Computed values

TaMnAl2 (P4mm)
functional: DFT (r2SCAN)
interband ε2 (0.5 eV): 16
interband ε2 (0.75 eV): 16
interband ε2 (1 eV): 6.5
interband ε2 (1.25 eV): 7.5
interband ε2 (1.5 eV): 22
interband ε2 (2 eV): 23

Sc2Pt2Sn (P4/mbm)
functional: DFT (r2SCAN)
interband ε2 (3 eV): 15
interband ε2 (5 eV): 9.7

UCu2P2 (P-3m1)
functional: DFT (r2SCAN)
interband ε2 (0.5 eV): 22
interband ε2 (0.75 eV): 15
interband ε2 (1 eV): 11
interband ε2 (1.25 eV): 15
interband ε2 (1.5 eV): 20
interband ε2 (2 eV): 17

ZrTiCS (P6_3mc)
functional: DFT (r2SCAN)
interband ε2 (3 eV): 9.9
interband ε2 (5 eV): 12

TaPt9Zn2 (P4/mmm)
functional: DFT (r2SCAN)
interband ε2 (0.5 eV): 32
interband ε2 (0.75 eV): 34
interband ε2 (1 eV): 43
interband ε2 (1.25 eV): 31
interband ε2 (1.5 eV): 29
interband ε2 (2 eV): 41

SrCu2In (R-3m)
functional: DFT (r2SCAN)
interband ε2 (3 eV): 4.0
interband ε2 (5 eV): 4.0

ZrPtAl (P-62m)
functional: DFT (r2SCAN)
interband ε2 (3 eV): 13
interband ε2 (5 eV): 9.6

Sc2TiIr5B2 (P4/mbm)
functional: DFT (r2SCAN)
interband ε2 (0.5 eV): 20
interband ε2 (0.75 eV): 14
interband ε2 (1 eV): 14
interband ε2 (1.25 eV): 19
interband ε2 (1.5 eV): 18
interband ε2 (2 eV): 22

MnCo3 (P-6m2)
functional: DFT (r2SCAN)
interband ε2 (0.5 eV): 43
interband ε2 (0.75 eV): 37
interband ε2 (1 eV): 39
interband ε2 (1.25 eV): 42
interband ε2 (1.5 eV): 35
interband ε2 (2 eV): 24

Sr2Au7Sb (P-4m2)
functional: DFT (r2SCAN)
interband ε2 (3 eV): 7.3
interband ε2 (5 eV): 5.7

La4GaTe2Se (P2/m)
functional: r2SCAN+rVV10
interband ε2 (3 eV): 4.2
interband ε2 (5 eV): 8.0

SrAg3In (Cm)
functional: DFT (r2SCAN)
interband ε2 (0.5 eV): 56
interband ε2 (0.75 eV): 52
interband ε2 (1 eV): 43
interband ε2 (1.25 eV): 39
interband ε2 (1.5 eV): 27
interband ε2 (2 eV): 13

Ti7TaC8 (Fm-3m)
functional: DFT (r2SCAN)
interband ε2 (0.5 eV): 12
interband ε2 (0.75 eV): 9.3
interband ε2 (1 eV): 9.2
interband ε2 (1.25 eV): 12
interband ε2 (1.5 eV): 17
interband ε2 (2 eV): 17

Zr2Co3Sn (P6_3/mmc)
functional: DFT (r2SCAN)
interband ε2 (3 eV): 15
interband ε2 (5 eV): 8.8

Mn3NiRh4 (Pmmm)
functional: DFT (r2SCAN)
interband ε2 (3 eV): 23
interband ε2 (5 eV): 6.1

La6P2TeSe3 (C2/m)
functional: r2SCAN+rVV10
interband ε2 (3 eV): 4.4
interband ε2 (5 eV): 8.6

IrPt5 (C2/m)
functional: DFT (r2SCAN)
interband ε2 (0.5 eV): 228
interband ε2 (0.75 eV): 90
interband ε2 (1 eV): 54
interband ε2 (1.25 eV): 40
interband ε2 (1.5 eV): 33
interband ε2 (2 eV): 23

Hf2Zr (Cmcm)
functional: DFT (r2SCAN)
interband ε2 (0.5 eV): 21
interband ε2 (0.75 eV): 41
interband ε2 (1 eV): 44
interband ε2 (1.25 eV): 31
interband ε2 (1.5 eV): 29
interband ε2 (2 eV): 28

La3Pd3Ga8 (Immm)
functional: DFT (r2SCAN)
interband ε2 (3 eV): 14
interband ε2 (5 eV): 8.3

Ba2AuGa2 (C2/c)
functional: DFT (r2SCAN)
interband ε2 (3 eV): 12
interband ε2 (5 eV): 5.0

Dy2Al3Si2 (C2/m)
functional: DFT (r2SCAN)
interband ε2 (3 eV): 21
interband ε2 (5 eV): 8.9

SrZnIn3 (I4mm)
functional: DFT (r2SCAN)
interband ε2 (3 eV): 16
interband ε2 (5 eV): 3.6

LiY6Al5 (Cmmm)
functional: DFT (r2SCAN)
interband ε2 (3 eV): 14
interband ε2 (5 eV): 4.3

LaCu2Sn2 (P4/nmm)
functional: DFT (r2SCAN)
interband ε2 (0.5 eV): 62
interband ε2 (0.75 eV): 26
interband ε2 (1 eV): 19
interband ε2 (1.25 eV): 17
interband ε2 (1.5 eV): 17
interband ε2 (2 eV): 19

Hf2ZrTi3N6 (C2/m)
functional: DFT (r2SCAN)
interband ε2 (0.5 eV): 87
interband ε2 (0.75 eV): 22
interband ε2 (1 eV): 9.3
interband ε2 (1.25 eV): 5.8
interband ε2 (1.5 eV): 4.6
interband ε2 (2 eV): 2.7

Ba4PtGa3 (Pmm2)
functional: DFT (r2SCAN)
interband ε2 (3 eV): 7.4
interband ε2 (5 eV): 4.6

Li2CdSb (Fm-3m)
functional: DFT (r2SCAN)
interband ε2 (3 eV): 15
interband ε2 (5 eV): 4.9

Sc3Ni4P4 (Immm)
functional: DFT (r2SCAN)
interband ε2 (3 eV): 13
interband ε2 (5 eV): 9.3

Y3Au4Ge2 (C2/m)
functional: DFT (r2SCAN)
interband ε2 (0.5 eV): 31
interband ε2 (0.75 eV): 35
interband ε2 (1 eV): 49
interband ε2 (1.25 eV): 36
interband ε2 (1.5 eV): 27
interband ε2 (2 eV): 17

Ca2LaZn4Si4 (Immm)
functional: DFT (r2SCAN)
interband ε2 (0.5 eV): 20
interband ε2 (0.75 eV): 16
interband ε2 (1 eV): 13
interband ε2 (1.25 eV): 17
interband ε2 (1.5 eV): 14
interband ε2 (2 eV): 14

Y3TaN4 (Cmmm)
functional: DFT (r2SCAN)
interband ε2 (0.5 eV): 31
interband ε2 (0.75 eV): 8.8
interband ε2 (1 eV): 15
interband ε2 (1.25 eV): 6.1
interband ε2 (1.5 eV): 4.6
interband ε2 (2 eV): 1.6

Pd8AgSn2 (Immm)
functional: DFT (r2SCAN)
interband ε2 (3 eV): 9.3
interband ε2 (5 eV): 4.8